| Crystal | Space group | Case | Functional | Result |
|---|---|---|---|---|
| C4Cl3CoO4Si | R3 | +1.5% uniaxial strain along [11-20] | HSE06+BSE | lowest optically allowed excitonic transition energy 3.093 eV; real part of the complex refractive index at 589 nm with excitonic effects 1.792 |
| iridium(III) fluoride | R-3c | - | HSE06+BSE | lowest optically allowed excitonic transition energy 2.935 eV |
| C6H12N2PdS4 | P-1 | - | HSE06+BSE | lowest optically allowed excitonic transition energy 2.413 eV |